| Compound | Symmetry | System | Method | Remark | Result |
|---|---|---|---|---|---|
| K$_2$Pb(CO$_3$)$_2$ | R-3m | - | DFT (r2SCAN) | - | distance to the convex hull 18 meV/atom; E$_{coh}$ per atom 5.06 eV atom⁻¹; density ρ 4.05 g/cm^3; E$_{form}$ (SOC) -1.678 eV atom⁻¹ |
| monoclinic indium tantalate | - | H$_{\mathrm{i}}$ | DD-RSH-CAM | - | (0/+) charge transition level above the VBM 5.60 eV; (0/+) charge transition level below the CBM 0.90 eV; (-/0) charge transition level above the VBM 6.04 eV; (-/0) charge transition level below the CBM 0.46 eV |
| InSn2Te4 | I-42d | (110) surface, 7.4 Å film | WC | doubtful: it includes the strain energy of another functional's geometry | surface formation energy 0.3 J m⁻² |
| Ti4In2C | I41/amd | - | DFT (r2SCAN) | - | mean Bader basin volume V$_{Bader}$ of Ti 11.9 Å³; mean Bader basin volume V$_{Bader}$ of In 26.4 Å³; mean Bader basin volume V$_{Bader}$ of C 14.0 Å³ |
| Ta$_2$Ru$_3$ | Pnma | - | DFT (r2SCAN) | - | density ρ 14.35 g/cm^3; decomposition energy ΔE$_d$ (compound minus competing phases) -19 meV/atom; E$_{coh}$ per atom 7.39 eV atom⁻¹; N(E$_F$) 0.34 per eV per atom |
| La$_2$MgNiO$_6$ | R-3 | - | r2SCAN+U | - | high-frequency relative permittivity 6.00; ionic part of the relative permittivity 17.2; refr. index 2.45; birefringence 0.023; sub-bandgap reflectance 0.177; α$_{el}$ 17.0 Å³ per formula unit |
| Ba$_2$AuIn | P2$_1$/m | - | DFT (r2SCAN) | - | unscreened plasma energy of the conduction electrons 1.52 eV; lowest principal unscreened plasma frequency 0.86 eV; position of the lowest plasmon resonance 8.51 eV; localised surface plasmon Q factor (−ε$_1$/ε$_2$) for 633 nm light 0.24; α$_s$ (opaque sample) 48 %; T$_{lum}$ (film thickness 10 nm) 41 % |
| P4/mmm TiAlN2(001) [rock salt (100)] on P21/c As2S3(010) | - | - | r2SCAN+rVV10 | - | d$_{min}$ (film–substrate) 2.29 Å; interface dipole (ID) -3.35 eV |
| KMo$_3$S$_3$ | P6$_3$/m | - | DFT (r2SCAN) | - | σ$_{abs}$/V for a small spherical nanoparticle in water at λ = 400–700 nm 4.9 μm²/μm³; σ$_{abs}$/V for a small spherical nanoparticle in water at λ = 700–1350 nm 0.90 μm²/μm³ |
| Sc4AlN5 | I4/m | - | DFT (r2SCAN) | - | lowest ω$_{opt}$(Γ) (< 0 if imaginary) -65.25 cm⁻¹ |
| Cu$_3$NbSeS$_3$ | R3m | - | DFT (r2SCAN) | - | distance to the convex hull 0.0 meV/atom; E$_{coh}$ per atom 4.38 eV atom⁻¹; density ρ 4.51 g/cm^3 |
| Ti$_6$CrGa$_2$ | P-62m | - | DFT (r2SCAN) | - | atomic volume 16 Å^3/atom |